Calculated properties

LiBiI4 (space group Imma); DFT (PBEsol); cell volume 881.5 Å³; number of formula units Z 4
Tl2TiCl5 (space group No. 47); r2SCAN+U+rVV10; cell volume 231.4 Å³; number of formula units Z 1
CdGaAsSe (space group R3m); HSE06 hybrid DFT; cell volume (hexagonal axes, 12 atoms) 308.1 Å³
TcAlGe (space group No. 129); r2SCAN meta-GGA; cell volume 85.44 Å³; number of formula units Z 2
CsRb2AsO4 (space group No. 121); DFT (PBEsol); cell volume (Z = 2) 347.6 Å³
MgGa5 (space group No. 155); DFT-LDA; cell volume (hexagonal axes) 320.9 Å³; number of formula units Z 3
CuHg2GaTe4 (space group No. 82); DFT-LDA; cell volume 478.5 Å³; number of formula units Z 2; volume per atom 29.91 Å³
VCoSi (space group No. 216); DFT-LDA; cell volume (Z = 4) 150.9 Å³
Ga5AlN6 (space group No. 156); r2SCAN+SOC; cell volume (12 atoms) 134.7 Å³
InIrBr6 (space group No. 5); r2SCAN+rVV10; cell volume (16 atoms) 458.6 Å³
Ta4Sb7Se17 (space group No. 143); r2SCAN+D4; cell volume 727.4 Å³; number of formula units Z 1
alpha-germanium(II) selenide (space group No. 62); rev-vdW-DF2; cell volume (8 atoms) 188.7 Å³; volume per atom 23.59 Å³
VW2 (space group No. 139); MACE-MPA-0 (machine-learned potential); cell volume (Z = 2) 91.58 Å³; volume per atom 15.26 Å³
Ta3SeBr6Cl (space group No. 156); r2SCAN+rVV10; cell volume (Z = 1) 278.2 Å³
KInSn (space group F-43m); SCAN; cell volume (12 atoms) 400.4 Å³
Y11CrW12O48 (space group No. 10); r2SCAN+U; cell volume 925.2 Å³; number of atoms in the cell 72; volume per atom 12.85 Å³
Pt2NiAg3 (space group No. 12); EAM (force field); cell volume (12 atoms) 178.9 Å³; volume per atom 14.90 Å³
Ca4Se3O (space group No. 221); PET-OMAD-S (machine-learned potential); cell volume (8 atoms) 182.7 Å³
Hf5InN6 (space group No. 12); r2SCAN meta-GGA; cell volume (Z = 2) 280.7 Å³
NiZnTe (space group F-43m); r2SCAN meta-GGA; cell volume (Z = 4) 211.1 Å³; volume per atom 17.59 Å³
Fe2Ni2PdAs4 (space group No. 11); r2SCAN+rVV10; cell volume 258.3 Å³; number of formula units Z 2; volume per atom 14.35 Å³
CaAl2Bi2 (space group No. 166); SevenNet-0 (machine-learned potential); cell volume (hexagonal axes) 471.9 Å³; number of formula units Z 3
IrPd2 (space group I4/mmm); PET-MAD-S 1.6 (machine-learned potential); cell volume (6 atoms) 87.51 Å³
In3P2As (space group No. 156); GFN1-xTB (tight binding); cell volume 162.2 Å³; number of atoms in the cell 6; volume per atom 27.03 Å³
Ba2CuAuO4 (space group P4/mmm); r2SCAN meta-GGA; cell volume 134.6 Å³; number of formula units Z 1
KMg4P3 (space group No. 123); r2SCAN meta-GGA; cell volume (8 atoms) 190.0 Å³
In6Te4Se3S (space group No. 1); r2SCAN meta-GGA; cell volume 393.3 Å³; number of atoms in the cell 14
titanium(IV) carbonate (space group No. 148); r2SCAN+rVV10; cell volume (hexagonal axes, 27 atoms) 298.4 Å³
LiTmS2 (space group No. 123); r2SCAN meta-GGA; cell volume (4 atoms) 77.56 Å³
CdHg4SeTe4 (space group No. 44); r2SCAN+rVV10; cell volume 668.5 Å³; number of formula units Z 2
Ir3RhP8 (space group P1); SevenNet-l3i5 (machine-learned potential); cell volume 185.3 Å³; number of atoms in the cell 12
LaMn2Si2 (space group No. 139); CHGNet 0.3.0 (machine-learned potential); cell volume (Z = 2) 170.1 Å³